Q: What does r2SCAN and r2SCAN+rVV10 give for the mercury beryllium telluride HgBeTe2 (Pna21, No. 33)?
A: The highest infrared-active longitudinal optical mode frequency is 465 1/cm.